Computed values

| Crystal | Space group | Method | Remark | Result |
|---|---|---|---|---|
| Ni2AuGe4 | R-3m, No. 166 | r2SCAN | - | plasma frequency 5.8 eV; ⟨v_F²⟩^(1/2) 0.78 ×10⁶ m/s; spin-summed density of states at the Fermi energy 0.33 per eV per atom; λe-ph 0.40; electron-phonon coupling parameter for transport 0.41; λtr-weighted median phonon energy 13 meV |
| melt-quenched amorphous GeSbS (atomic ratio Ge:Sb:S = 27:38:35) | - | r2SCAN with HSE06's shift | a learned potential made the glass | refractive index (1550 nm) 4.325 |
| Ag2BiCuF8 | P-1, No. 2 | r2SCAN+U | - | copper 3d occupation number per atom 9.1; mean energy of the filled copper 3d states measured from the Fermi level -4.00 eV; fluorine 2p occupation number per atom 5.7; mean energy of the filled fluorine 2p states measured from the Fermi level -3.92 eV |
| LaMg6Ni6 | Immm, No. 71 | r2SCAN | - | bare plasma frequency ωpl 3.11 eV; rms Fermi velocity ⟨v_F²⟩^(1/2) 3.64 ×10⁵ m/s; ρλ 19.9 ×10⁻¹⁶ Ω m²; ωp,min 2.61 eV; largest principal value of ωp 3.79 eV; product of resistivity and electron mean free path along the most favourable axis 14.5 ×10⁻¹⁶ Ω m² |